Simulation summary

* Co3Mo3Pt2 (Pmm2): DFT-HSE06 (remark: another spin order may be lower) magnetic moment 7.28 μB per formula unit